r2SCAN+rVV10 predicts that In2ZrBr6 [P-3m1] has a conventional cell volume of 288.8 Å³ and a number of formula units Z of 1.